Calculated properties

[r²SCAN + spin-orbit coupling] B1 Na3 O7 Si1 Sn1 [P21/m]: SOC-induced valence-band spin splitting = 0.00 meV, valence-band spin-splitting coefficient α = 0.00 eV Å, spin splitting ΔCB = 0.00 meV, linear spin-splitting coefficient of the conduction band = 0.00 eV Å
[r²SCAN + spin-orbit coupling] Lu1 O6 Sr2 Ta1 [P21/c]: SOC-induced valence-band spin splitting = 0.00 meV, valence-band spin-splitting coefficient α = 0.00 eV Å, spin splitting ΔCB = 0.00 meV, linear spin-splitting coefficient of the conduction band = 0.00 eV Å
[r²SCAN + spin-orbit coupling] BaYAuSe3 [P21/m]: SOC-induced valence-band spin splitting = 0.00 meV, valence-band spin-splitting coefficient α = 0.00 eV Å, spin splitting ΔCB = 0.00 meV, linear spin-splitting coefficient of the conduction band = 0.00 eV Å
[r²SCAN + spin-orbit coupling] Ga2 Na8 O7 [P21/c]: SOC-induced valence-band spin splitting = 0.00 meV, valence-band spin-splitting coefficient α = 0.00 eV Å, spin splitting ΔCB = 0.00 meV, linear spin-splitting coefficient of the conduction band = 0.00 eV Å
[r²SCAN + spin-orbit coupling] boric oxide (B2O3) [P212121]: SOC-induced valence-band spin splitting = 0.00 meV, spin splitting ΔCB = 0.00 meV
[r²SCAN + spin-orbit coupling] C3H14N2O11S2U [P2/c]: SOC-induced valence-band spin splitting = 0.00 meV, valence-band spin-splitting coefficient α = 0.00 eV Å, spin splitting ΔCB = 0.00 meV, linear spin-splitting coefficient of the conduction band = 0.00 eV Å
[r²SCAN + spin-orbit coupling] Cd3 Cl8 Ge1 [R-3m]: SOC-induced valence-band spin splitting = 0.00 meV, valence-band spin-splitting coefficient α = 0.00 eV Å, spin splitting ΔCB = 0.00 meV, linear spin-splitting coefficient of the conduction band = 0.00 eV Å
[r²SCAN + spin-orbit coupling] Fr1 I3 K2 [P-3m1]: SOC-induced valence-band spin splitting = 0.00 meV, valence-band spin-splitting coefficient α = 0.00 eV Å, spin splitting ΔCB = 0.00 meV, linear spin-splitting coefficient of the conduction band = 0.00 eV Å
[r²SCAN + spin-orbit coupling] Cd3 Cl8 Pb1 [R-3m]: SOC-induced valence-band spin splitting = 0.00 meV, valence-band spin-splitting coefficient α = 0.00 eV Å, spin splitting ΔCB = 0.00 meV, linear spin-splitting coefficient of the conduction band = 0.00 eV Å
[r²SCAN + spin-orbit coupling] Rb2LiAsS4 [Fddd]: SOC-induced valence-band spin splitting = 0.00 meV, valence-band spin-splitting coefficient α = 0.00 eV Å, spin splitting ΔCB = 0.00 meV, linear spin-splitting coefficient of the conduction band = 0.00 eV Å
[r²SCAN + spin-orbit coupling] Ba1 Nb1 O6 Sb1 [P-31c]: SOC-induced valence-band spin splitting = 0.00 meV, valence-band spin-splitting coefficient α = 0.00 eV Å, spin splitting ΔCB = 0.00 meV, linear spin-splitting coefficient of the conduction band = 0.00 eV Å
[r²SCAN + spin-orbit coupling] C14H17NO6S [P-1]: SOC-induced valence-band spin splitting = 0.00 meV, valence-band spin-splitting coefficient α = 0.00 eV Å, spin splitting ΔCB = 0.00 meV, linear spin-splitting coefficient of the conduction band = 0.00 eV Å
[r²SCAN + spin-orbit coupling] Bi2 Pb1 Po2 S2 [R-3m]: SOC-induced valence-band spin splitting = 0.00 meV, valence-band spin-splitting coefficient α = 0.00 eV Å, spin splitting ΔCB = 0.00 meV, linear spin-splitting coefficient of the conduction band = 0.00 eV Å
[r²SCAN + spin-orbit coupling] TeS7Br2 [Pnma]: SOC-induced valence-band spin splitting = 0.00 meV, valence-band spin-splitting coefficient α = 0.00 eV Å, spin splitting ΔCB = 0.00 meV, linear spin-splitting coefficient of the conduction band = 0.00 eV Å
[r²SCAN + spin-orbit coupling] C8H20N6S2 [Cc]: SOC-induced valence-band spin splitting = 0.00 meV, spin splitting ΔCB = 0.00 meV
[r²SCAN + spin-orbit coupling] H2 O3 P1 Rb1 S1 [Cm]: SOC-induced valence-band spin splitting = 24 meV, valence-band spin-splitting coefficient α = 0.16 eV Å, spin splitting ΔCB = 0.00 meV
[r²SCAN + spin-orbit coupling] Hg1 Se3 Si1 [P-1]: SOC-induced valence-band spin splitting = 0.00 meV, valence-band spin-splitting coefficient α = 0.00 eV Å, spin splitting ΔCB = 0.00 meV, linear spin-splitting coefficient of the conduction band = 0.00 eV Å
[r²SCAN + spin-orbit coupling] Al1 As3 Sr3 [Cmce]: SOC-induced valence-band spin splitting = 0.00 meV, valence-band spin-splitting coefficient α = 0.00 eV Å, spin splitting ΔCB = 0.00 meV, linear spin-splitting coefficient of the conduction band = 0.00 eV Å
[r²SCAN + spin-orbit coupling] C14H14CuIN2O2 [Pc]: SOC-induced valence-band spin splitting = 0.00 meV, valence-band spin-splitting coefficient α = 0.12 eV Å, spin splitting ΔCB = 0.00 meV
[r²SCAN + spin-orbit coupling] RbGaH3 [Imm2]: SOC-induced valence-band spin splitting = 0.00 meV, spin splitting ΔCB = 0.00 meV
[r²SCAN + spin-orbit coupling] At1 Li10 N3 [P-6m2]: SOC-induced valence-band spin splitting = 10 meV, spin splitting ΔCB = 0.00 meV
[r²SCAN + spin-orbit coupling] C5H12ClNO [P21/c]: SOC-induced valence-band spin splitting = 0.00 meV, valence-band spin-splitting coefficient α = 0.00 eV Å, spin splitting ΔCB = 0.00 meV, linear spin-splitting coefficient of the conduction band = 0.00 eV Å
[r²SCAN + spin-orbit coupling] (NH4)2PtBr6 [Fm-3m]: SOC-induced valence-band spin splitting = 0.00 meV, valence-band spin-splitting coefficient α = 0.00 eV Å, spin splitting ΔCB = 0.00 meV, linear spin-splitting coefficient of the conduction band = 0.00 eV Å
[r²SCAN + spin-orbit coupling] Li2 S4 Sn1 Th1 [P2/m]: SOC-induced valence-band spin splitting = 0.00 meV, valence-band spin-splitting coefficient α = 0.00 eV Å, spin splitting ΔCB = 0.00 meV, linear spin-splitting coefficient of the conduction band = 0.00 eV Å
[r²SCAN + spin-orbit coupling] ordered Sr3BiSb0.5P0.5 [P21/c]: SOC-induced valence-band spin splitting = 0.00 meV, valence-band spin-splitting coefficient α = 0.00 eV Å, spin splitting ΔCB = 0.00 meV, linear spin-splitting coefficient of the conduction band = 0.00 eV Å
[r²SCAN + spin-orbit coupling] tetragonal double perovskite strontium zinc tungstate: SOC-induced valence-band spin splitting = 0.00 meV, valence-band spin-splitting coefficient α = 0.00 eV Å, spin splitting ΔCB = 0.00 meV, linear spin-splitting coefficient of the conduction band = 0.00 eV Å
[r²SCAN + spin-orbit coupling] Ag1 Br6 Na2 Y1 [R3]: SOC-induced valence-band spin splitting = 83 meV, valence-band spin-splitting coefficient α = 0.50 eV Å, spin splitting ΔCB = 0.00 meV
[r²SCAN + spin-orbit coupling] CsRb2AsS4 [I-42m]: SOC-induced valence-band spin splitting = 0.00 meV, spin splitting ΔCB = 0.00 meV
[r²SCAN + spin-orbit coupling] C4H32N2O20P4Zn [P-1]: SOC-induced valence-band spin splitting = 0.00 meV, valence-band spin-splitting coefficient α = 0.00 eV Å, spin splitting ΔCB = 0.00 meV, linear spin-splitting coefficient of the conduction band = 0.00 eV Å
[r²SCAN + spin-orbit coupling] Mg2TeSe [R3m]: SOC-induced valence-band spin splitting = 0.00 meV, spin splitting ΔCB = 0.00 meV
[r²SCAN + spin-orbit coupling] C14H14AgN5O3 [P2/c]: SOC-induced valence-band spin splitting = 0.00 meV, valence-band spin-splitting coefficient α = 0.00 eV Å, spin splitting ΔCB = 0.00 meV, linear spin-splitting coefficient of the conduction band = 0.00 eV Å
[r²SCAN + spin-orbit coupling] C11H10O4 [P-1]: SOC-induced valence-band spin splitting = 0.00 meV, valence-band spin-splitting coefficient α = 0.00 eV Å, spin splitting ΔCB = 0.00 meV, linear spin-splitting coefficient of the conduction band = 0.00 eV Å